At the r2SCAN+rVV10 level, Tl3YBi2Se6 (space group C2/m) shows a mean Bader basin volume (Tl) of 30.5 Å³, a mean Bader basin volume (Y) of 15.6 Å³, a mean Bader basin volume (Bi) of 23.7 Å³ and a mean Bader basin volume (Se) of 32.7 Å³.
According to r²SCAN, CoIr intermetallic (space group #62) (remark: metallic, and in good metals electrons carry most of the heat) has a bulk over shear modulus of 2.16, a longitudinal sound speed of 5.12 km/s, a transverse sound speed of 2.74 km/s, a mean sound speed of 3.06 km/s, a Debye temperature of 392 K and a minimum lattice thermal conductivity of 1.1 W/(m K).
According to GGA-PBEsol, Si (space group C2/m) (remark: without LO-TO splitting) has a highest zone-center phonon of 533 cm⁻¹. In experiments on Si (Fd-3m), the highest zone-centre phonon is 520 cm⁻¹ (Raman scattering).
According to r²SCAN, ordered Mg0.2Zn0.8O (space group #156) (remark: signs depend on the cell's orientation) has an ions' part of the Pockels coefficient (r33) of -0.58 pm/V, an ions' part of the Pockels coefficient (r13) of 0.19 pm/V, an ions' part of the Pockels coefficient (r51) of 0.13 pm/V and an ions' part of the Pockels coefficient (r22) of 0.07 pm/V.